Simulation summary

compound; symmetry; theory; result; experiment
HBO2; P2_1; r2SCAN+rVV10; "density 2.68 g/cm³; energy above competing phases 27 meV/atom; cohesive energy 5.59 eV/atom"; HBO2 (cubic, P-43n): density = 2.487 g/cm³ (single crystal)
indium gallium phosphide InGaP2; P3m1; PBE+D3(BJ); calculated smallest direct gap 0.654 eV; Ga0.5In0.5P (alloy, F-43m): band gap = 1.9 eV (298 K, direct, random alloy (disordered Ga/In))